[r²SCAN] PdAcP in Immm, #71: volume of the conventional unit cell = 276.4 Å³, number of atoms in the cell = 12
[GGA-PBEsol] ordered Ga₀.₅Al₁.₅NAs in P3m1, #156: conventional cell volume = 129.3 Å³, number of atoms in the cell = 8, volume per atom = 16.16 Å³
[r²SCAN] β-Zr in Im-3m: unit cell volume = 45.94 Å³, number of atoms in the cell = 2, volume per atom = 22.97 Å³
[PET-MAD-S 1.6 (machine-learned potential)] Ba₃GeSe₄ in Pm3̄m, #221: unit cell volume (8 atoms) = 269.4 Å³
[r²SCAN] Si₂GeSn in P3m1, #156: cell volume = 96.69 Å³, number of formula units Z = 1
[PET-OMAD-S (machine-learned potential)] Zn₂Mg in C2/c, #15: cell volume V = 192.2 Å³, number of atoms in the cell = 12
[HSE] CuAg₂SbS₄ in I4̄2m, #121: unit cell volume = 364.5 Å³, number of atoms in the cell = 16, volume per atom = 22.78 Å³
[r²SCAN] Al₃InSc₂N₆ in Cm, #8: conventional cell volume (Z = 2) = 244.1 Å³
[BEEF-vdW] sulvanite (VCu₃S₄): volume of the unit cell (Z = 1) = 163.7 Å³
[GGA-PBEsol] Ca₃BaS₄ in P4/mmm, #123: unit cell volume = 201.5 Å³, number of formula units Z = 1
[GGA-PBEsol] MoP (molybdenum monophosphide) in F4̄3m, #216: unit cell volume (Z = 4) = 154.2 Å³
[r²SCAN] Ti₂MgTe₄ in C2/m, #12: unit cell volume (Z = 2) = 371.4 Å³